First-principles data

ordered Hg0.25Zn0.75Se (space group P-43m) was studied in r2SCAN, where its net magnetic moment equals 0.0 μB/atom.
Within r2SCAN, ordered Sr0.5Ca0.5Cu (space group P63mc) is found to have a share of sunlight that a flat surface absorbs of 31 %, a plasmonic quality −ε1/ε2 at 555 nm of 1.73, a reflectance at 555 nm of 70 %, a transmittance of daylight through a film 10 nm thick of 58 %, a contrast of the reflectance between polarisations at 555 nm of 15 points and a ratio of the second-greatest to the greatest of the three principal plasma energies of 1.
Within PBE, the (11-20) facet of Sn2Mg2As3 (space group R3m) (8.1-Å-thick slab) is found to have a surface energy of 0.4 J/m2.
Y5Au4N (space group Pmmn) (no spin) was studied in r2SCAN, where its volume equals 22 Å³/atom.
Within r2SCAN+rVV10, O1-nickel dioxide (space group P-3m1) is found to have a density of 5.22 g/cm³ and a cohesive energy of 4.46 eV/atom.
Within r2SCAN, Cs2KOsO6 (space group P-421m) is found to have a volume of 19 Å³/atom.
Within r2SCAN, Li3Ga2 (space group R-3m) is found to have a resistivity from phonons at 300 K (in the basal plane) of 11.31 μΩ cm, a resistivity from phonons at 300 K (along c) of 15.34 μΩ cm, an electron-phonon coupling constant λ of 0.368 and an electrons' mean free path at 300 K of 12.84 nm.
KSrCoH6 (space group F-43m) was studied in PBE, where its volume equals 12 Å³/atom.
A 2D slab of Ga3TlGe4Te4 (space group Cm) (number of layers: 1) was studied in PET-OMat-S+D3(BJ) (machine-learned potential), where its cleavage energy equals 0.3 J/m2.
Ni2NaSe2 (space group I4/mmm) (double counting: fixed, kelvin: 600) was studied in PBEsol+DMFT at 600 K with a fixed double counting, paramagnetic, where its paramagnet's gap by DMFT equals 0.0 eV, its mass enhancement by DMFT equals 1.8, its electronic heat capacity coefficient γ by DMFT, per formula unit equals 22.6 mJ/(mol K²), its paramagnet's largest lasting local moment along one axis by DMFT equals 0.3 μB and its largest instantaneous local moment along one axis by DMFT equals 1.06 μB.
PtLiH (space group P4/mmm) was studied in r2SCAN, where its density equals 11.61 g/cm³, its energy above competing phases equals 34 meV/atom, its cohesive energy equals 3.68 eV/atom and its states at Fermi level equals 0.20 per eV per atom.
Within GFN1-xTB (tight binding), a sheet of PtZrTiS6 (+1.5% biaxial strain in its plane) is found to have a hole mass (harmonic mean over directions) of 0.723 m_e, an energy relative to the unstrained cell of 3.236 meV/atom and a mean in-plane stress, positive in tension of 0.928 N/m.